Computed values

AlSiP (space group R3m) by DFT (r2SCAN) (remark: without LO-TO splitting) → highest optical phonon frequency at Γ 500 1/cm
PdPt2As2 (space group R-3m) by hybrid DFT (HSE06) → calculated band-gap energy 0.00 eV